Simulation summary

compound; space group; method; result
YNbO₄; P4̄m2, #115; PBE; "unit cell volume 69.83 Å³; number of formula units Z 1"
CsCuSe₄; P2₁2₁2₁, #19; r2SCAN+rVV10; unit cell volume (24 atoms) 687.4 Å³
La₆Fe₂Cu; Immm, #71; r2SCAN; "unit cell volume (Z = 4) 1031 Å³; volume per atom 28.65 Å³"
HfMoAl; Amm2; r2SCAN; "unit cell volume 419.3 Å³; number of atoms in the cell 24"
BaPt₂O₅; P6̄m2, #187; r2SCAN; unit cell volume (64 atoms) 912.0 Å³
CaZnAl; P-62m; HSE06; unit cell volume (9 atoms) 195.8 Å³
CuNi₂(HPO₄)₂(OH)₂; P2₁/c, #14; r2SCAN; unit cell volume (38 atoms) 356.8 Å³
tetragonal FeTe; P4/nmm, #129; rev-vdW-DF2; "unit cell volume 84.54 Å³; number of atoms in the cell 4"